harmonic phonons (r2SCAN+U, with PBEsol+U's Born charges) gives monoclinic Li2Co3O6 (space group C2/m) (element: Li) a ratio of the lowest phonon gap's upper edge to its lower (1 if there is no gap) by r2SCAN+U of 1, a zero-point energy by r2SCAN+U of 80.1 meV per atom, a vibrational entropy at 298 K by r2SCAN+U of 146 J/(mol K), a harmonic heat capacity at 298 K by r2SCAN+U of 191 J/(mol K), a mean frequency of Li's vibrations by r2SCAN+U of 315 cm⁻¹ and a mean force constant of Li by r2SCAN+U of 44 N/m. r2SCAN+U+rVV10, harmonic predicts that monoclinic VO2F (space group Pm) has a ratio of the lowest phonon gap's upper edge to its lower (1 if there is no gap) by r2SCAN+U of 1.1, a zero-point energy by r2SCAN+U of 73.9 meV per atom and a vibrational entropy at 298 K by r2SCAN+U of 75.6 J/(mol K). Measurements on Fe3O4 (magnetite, α, Fd-3m) find a standard entropy of 146.4 J/(mol K) (298 K). r2SCAN+U, harmonic predicts that tetragonal Fe3O4 (space group I4_1/amd) has a ratio of the lowest phonon gap's upper edge to its lower (1 if there is no gap) by r2SCAN+U of 1.03, a zero-point energy by r2SCAN+U of 63.5 meV per atom and a vibrational entropy at 298 K by r2SCAN+U of 131.6 J/(mol K). harmonic phonons (r2SCAN+U, with PBEsol+U's Born charges) predicts that tetragonal Li3MnOF3 (space group P4/nmm) has a ratio of the lowest phonon gap's upper edge to its lower (1 if there is no gap) by r2SCAN+U of 1, a zero-point energy by r2SCAN+U of 54.3 meV per atom, a vibrational entropy at 298 K by r2SCAN+U of 170.4 J/(mol K) and a harmonic heat capacity at 298 K by r2SCAN+U of 166.4 J/(mol K).